{"compound": "strontium gallium silicide Sr₂Ga₃Si₂", "space_group": "C2/m", "method": "r²SCAN", "colour parameter L*": 76, "colour parameter a*": 0.00, "CIELAB b*": -4, "chroma in the CIE L*a*b* colour space": 4}
{"compound": "Rb₄SiTe₄", "space_group": "P4₂/nmc", "method": "r2SCAN+rVV10", "occupied Te 5p band center relative to the valence band maximum [eV]": -1.08}